DFT results

At the r2SCAN shifted to the HSE06 gap level, PdGeSbO6 (C2/c) shows a refractive index at 589 nm (at 26° from a) of 3.04, a refractive index at 589 nm (along b) of 3.22 and a refractive index at 589 nm (at 25° from c) of 3.49.
At the r2SCAN shifted to the HSE06 gap level, YbCmV2O8 (I-4m2) shows a refractive index at 589 nm (across c) of 1.93 and a refractive index at 589 nm (along c) of 2.06.
At the r2SCAN shifted to the HSE06 gap level, LiMo2SbO8 (C2/c) shows a refractive index at 589 nm (at 29° from c) of 2.29, a refractive index at 589 nm (along b) of 2.51 and a refractive index at 589 nm (at 18° from a) of 2.54.
At the r2SCAN+rVV10 shifted to the HSE06 gap level, C14H10F3NO (P-1) shows a refractive index at 589 nm (perpendicular to the ac plane) of 1.60, a refractive index at 589 nm (at 8° from a) of 1.88 and a refractive index at 589 nm (at 16° from c) of 2.06.
According to r2SCAN+rVV10 shifted to the HSE06 gap, C24H20N2O10 (P1) has a refractive index at 589 nm (at 39° from c) of 1.54, a refractive index at 589 nm (at 28° from b) of 1.87 and a refractive index at 589 nm (at 42° from a) of 2.12.
At the r2SCAN shifted to the HSE06 gap level, GeB2S4 (Cccm) shows a refractive index at 589 nm (along a) of 3.04, a refractive index at 589 nm (along b) of 3.25 and a refractive index at 589 nm (along c) of 3.22.
At the r2SCAN shifted to the HSE06 gap level, CaMgGe (P4/nmm) shows a refractive index at 589 nm (across c) of 5.29 and a refractive index at 589 nm (along c) of 5.67.
At the r2SCAN+rVV10 shifted to the HSE06 gap level, Sn5(BF4)F9 (P2_1/c) shows a refractive index at 589 nm (along b) of 1.78, a refractive index at 589 nm (at 14° from a) of 1.78 and a refractive index at 589 nm (at 15° from c) of 1.79.
According to r2SCAN shifted to the HSE06 gap, Nb2Si2O8(SO4) (Cc) has a refractive index at 589 nm (at 46° from a) of 1.78, a refractive index at 589 nm (along b) of 1.82 and a refractive index at 589 nm (at 10° from c) of 1.83.
According to r2SCAN shifted to the HSE06 gap, InPF6 (R-3m) has a refractive index at 589 nm (across c) of 1.57 and a refractive index at 589 nm (along c) of 1.59.
At the r2SCAN+rVV10 shifted to the HSE06 gap level, Ag3SbSe4 (Pmn2_1) shows a refractive index at 589 nm (along a) of 2.98, a refractive index at 589 nm (along b) of 3.89 and a refractive index at 589 nm (along c) of 3.96.
At the r2SCAN+U+rVV10 shifted to the HSE06 gap level, LiNiCl4 (P-1) shows a refractive index at 589 nm (at 36° from c) of 1.81, a refractive index at 589 nm (at 24° from a) of 1.84 and a refractive index at 589 nm (at 48° from b) of 3.16.
According to r2SCAN shifted to the HSE06 gap, CaVO(AsO4) (P2_1) has a refractive index at 589 nm (along c) of 1.85, a refractive index at 589 nm (along b) of 1.89 and a refractive index at 589 nm (along a) of 4.25.
At the r2SCAN+rVV10 shifted to the HSE06 gap level, Rb2TaSeCl5 (I4mm) shows a refractive index at 589 nm (across c) of 1.95 and a refractive index at 589 nm (along c) of 2.30.
According to r2SCAN shifted to the HSE06 gap, CsLiSeO3·2H2O (Cm) has a refractive index at 589 nm (nearly perpendicular to the ab plane) of 1.58, a refractive index at 589 nm (at 10° from a) of 1.64 and a refractive index at 589 nm (along b) of 1.65.
According to r2SCAN+rVV10 shifted to the HSE06 gap, C12H12O3SeW (P-1) has a refractive index at 589 nm (at 39° from b) of 1.93, a refractive index at 589 nm (at 51° from a) of 2.11 and a refractive index at 589 nm (at 36° from c) of 2.12.
According to r2SCAN shifted to the HSE06 gap, ZnAuF6 (P21/c) has a refractive index at 589 nm (at 7° from c) of 2.08, a refractive index at 589 nm (at 41° from a) of 2.16 and a refractive index at 589 nm (at 13° from b) of 2.21.
At the r2SCAN shifted to the HSE06 gap level, LiErW2O8 (P2/c) shows a refractive index at 589 nm (along b) of 2.08, a refractive index at 589 nm (nearly perpendicular to the bc plane) of 2.12 and a refractive index at 589 nm (at 9° from c) of 2.19.
According to r2SCAN+rVV10 shifted to the HSE06 gap, CO2 (R-3c) has a refractive index at 589 nm (across c) of 1.52 and a refractive index at 589 nm (along c) of 1.54. As measured, CO2 (cubic) has a refractive index of 1.4 (at 589 nm, solid CO2). As measured, CO2 (solid, Pa-3) has a refractive index of 1.41 (at 589 nm).
At the r2SCAN shifted to the HSE06 gap level, β-K2AgF4 shows a refractive index at 589 nm (at 42° from c) of 1.46, a refractive index at 589 nm (along b) of 1.57 and a refractive index at 589 nm (at 44° from a) of 1.60.
At the r2SCAN+rVV10 shifted to the HSE06 gap level, SiS2 (C2) shows a refractive index at 589 nm (along b) of 2.16, a refractive index at 589 nm (at 21° from c) of 2.20 and a refractive index at 589 nm (at 46° from a) of 2.26.
At the r2SCAN shifted to the HSE06 gap level, Ba2Nd2Cu2Ti2O11 (P4/mmm) shows a refractive index at 589 nm (across c) of 2.45 and a refractive index at 589 nm (along c) of 2.15.
At the r2SCAN shifted to the HSE06 gap level, Lu2O2(SO4) (C2/c) shows a refractive index at 589 nm (perpendicular to the bc plane) of 1.86, a refractive index at 589 nm (along c) of 1.91 and a refractive index at 589 nm (along b) of 1.91.
According to r2SCAN shifted to the HSE06 gap, SrGe(PO4)2 (C2/c) has a refractive index at 589 nm (at 10° from c) of 1.65, a refractive index at 589 nm (along b) of 1.66 and a refractive index at 589 nm (at 35° from a) of 1.68.